Simulation summary

[r2SCAN] Cu2ZrTe2S (space group C2/m), (100) surface, ending in Cu over TeS: calculated surface bandgap E_g = 0.38 eV
[r2SCAN] P₃Tc(100) (space group Pnma, no. 62), P-terminated, with Tc beneath: calculated surface bandgap E_g = 0.40 eV
[r2SCAN+rVV10] GeSbTe₃(101̄4) (space group R3̄, no. 148), Te-terminated, with Ge beneath: calculated surface bandgap E_g = 0.00 eV
[r2SCAN] Al₁₀B₁₂Ba₈O₄₁(101) (space group P1̄, no. 2), terminated by 2 Al (out of Al₂O₃B₃), with 2 O (out of O₃B), 2 O, OB (out of O₃B), O₃B₃ (out of Al₂O₃B₃) and O beneath: calculated surface bandgap E_g = 4.63 eV